DFT results

Task: estimate the PBE result for rocksalt tin monoarsenide [Fm-3m].
Answer: cell volume V (8 atoms) 200.2 Å³

Q: What does PET-MAD-S 1.6 (machine-learned potential) give for Ra3SrSe4 [Cmmm]?
A: The cell volume V (16 atoms) is 604.6 Å³.

Q: What does r2SCAN give for Cs3KRu2O8 [P-3m1]?
A: The cell volume V (14 atoms) is 299.2 Å³.

Task: estimate the PBE+D3(BJ) result for WMoTe4 [P-6m2].
Answer: cell volume V 145.2 Å³ and number of atoms in the cell 6

Task: estimate the MACE-MPA-0 (machine-learned potential) result for Sr6S5Se [C2/m].
Answer: cell volume V 681.7 Å³ and number of atoms in the cell 24

Task: estimate the Stillinger-Weber (force field) result for CdHg3Te4 [Amm2].
Answer: cell volume V 540.3 Å³ and number of formula units Z 2

Q: What does HSE12s give for CuAuSn [I4/mmm]?
A: The cell volume V is 219.9 Å³, the number of atoms in the cell is 12 and the volume per atom is 18.32 Å³.

Task: estimate the HSE06+D3 result for xenon (Xe) [P6_3/mmc].
Answer: cell volume V (2 atoms) 144.6 Å³

Q: What does PBEsol give for RbHf2Cl6 [P-31m]?
A: The cell volume V is 251.2 Å³, the number of formula units Z is 1 and the volume per atom is 27.91 Å³.

Q: What does MACE-MPA-0 (machine-learned potential) give for Mn3Co4Pt3 [P3m1]?
A: The cell volume V (Z = 1) is 129.6 Å³.

Task: estimate the PBEsol result for Sn2HfTiO6 [Amm2].
Answer: cell volume V (20 atoms) 265.9 Å³

Q: What does r2SCAN give for CeCuAs2 [P4/nmm]?
A: The cell volume V (8 atoms) is 159.4 Å³.

Q: What does optB88-vdW give for 1T-palladium diselenide [P-3m1]?
A: The cell volume V (Z = 1) is 62.83 Å³ and the volume per atom is 20.94 Å³.

Q: What does r2SCAN give for MgZn3O4 [P3m1]?
A: The cell volume V is 94.64 Å³ and the number of formula units Z is 1.

Q: What does r2SCAN give for Mn2CoRhAs2 [Pm]?
A: The cell volume V (Z = 3) is 254.5 Å³.

Q: What does PBEsol give for Ba7CaO8 [P-6m2]?
A: The cell volume V is 305.7 Å³ and the number of formula units Z is 1.

Task: estimate the SevenNet-l3i5 (machine-learned potential) result for Mg3O2Se [P-3m1].
Answer: cell volume V 80.19 Å³, number of formula units Z 1 and volume per atom 13.37 Å³

Q: What does r2SCAN give for calcium pentahydridoaluminate (CaAlH5) [C2/c]?
A: The cell volume V is 282.0 Å³ and the number of atoms in the cell is 28.

Q: What does r²SCAN+rVV10 give for Tl2HgSe2 [I4/mmm]?
A: The cell volume V is 324.9 Å³ and the number of formula units Z is 2.

Task: estimate the LDA result for tungsten(VI) sulfide (WS3) [P4/ncc].
Answer: cell volume V (Z = 4) 360.0 Å³

Q: What does r²SCAN+rVV10 give for Zn(OCN)2 [C2/m]?
A: The cell volume V (14 atoms) is 170.4 Å³ and the volume per atom is 12.17 Å³.

Task: estimate the r²SCAN+U result for Mg10Ni9O21 [P-3c1].
Answer: cell volume V (Z = 2) 752.8 Å³

Q: What does r2SCAN give for cubic Laves phase cerium dialuminide?
A: The cell volume V is 510.2 Å³ and the number of atoms in the cell is 24.

Task: estimate the r2SCAN result for Ba2Pd3As [Pmm2].
Answer: cell volume V (6 atoms) 157.2 Å³ and volume per atom 26.20 Å³